r2SCAN gives Mg2Pd4InSb (space group No. 166) a real permittivity ε′ at 633 nm of -5.1 and an imaginary part of the relative permittivity at 633 nm of 4.6.

r2SCAN predicts that InZr2CS2 (space group No. 164) has a volume per atom of 19.0 Å³ per atom.

r²SCAN+rVV10 gives PaHTe2 (space group No. 160) a Pa 6d PDOS per atom integrated over occupied states of 3.1, a Pa 5f PDOS per atom integrated over occupied states of 1.6, an occupied Pa 5f band center relative to the valence band maximum of -0.98 eV, a H 1s PDOS per atom integrated over occupied states of 1.0, an occupied H 1s band center relative to the valence band maximum of -3.85 eV and a Te 5s PDOS per atom integrated over occupied states of 1.7.

r2SCAN predicts that Cr2ZrN4 (space group Pbcn) has a volume per atom of 9.8 Å³ per atom.

r2SCAN gives Hf2Cr3Ir (space group No. 194) an avg. Bader vol. (Hf) of 14.5 Å3, an avg. Bader vol. (Cr) of 13.9 Å3 and an avg. Bader vol. (Ir) of 24.0 Å3.

r²SCAN+rVV10 with HSE06 band edges predicts that a vacancy on the Se sublattice (VSe) in BaB2Se4 (space group No. 9) (at (0.1, 0.22, 0.53) on Wyckoff site 4a, growth optimized to form this defect) has a formation energy in the +2 charge state with the Fermi level at the valence band maximum of 0.60 eV and a formation energy in the 0 charge state with the Fermi level at the valence band maximum of 3.39 eV.

r2SCAN predicts that Sr2NiO3F (space group P4/nmm) has a calculated density of 5.374 g/cc, an average nearest-neighbor distance of 2.160 Å, an a-axis length of 3.738 Å, a lattice constant c of 13.31 Å and an average F-site bond length (18 nearest neighbors) of 3.120 Å.

MVS gives DyIrSi3 (space group No. 107) (uniaxial [100] strain of +2%, laterally clamped) (remark: doubtful: the cells may be in different spin or electronic states, so their differences needn't come from the stated change) a density of states within about 0.2 eV of the Fermi energy of 0.726 states/eV per atom, a spin polarization ratio near the Fermi energy of -69.05 % and a largest local magnetic moment (spin contribution) of 4.836 μ_B. Measurements on unstrained DyIrSi3 (I4mm) find an ordered moment of 8.7 μB (for Dy, average moment, incommensurate modulated structure, 161Dy Mossbauer).

r2SCAN predicts that the (001) surface of Ni3B (space group Pnma) (ending in B over Ni) has a vacuum work function of 5.06 eV.

r²SCAN+rVV10 predicts that C13H14BClN4O4 (space group No. 2) has an electron effective mass of 6.30 m_0.

HSE06 predicts that Mg2InN (space group No. 194) (remark: doubtful: it includes the strain energy of another functional's geometry) has an enthalpy of formation of -0.47 eV per atom.

PBEsol predicts that TaMoRuCo5 (space group No. 25) has a calculated band gap of 0.00 eV.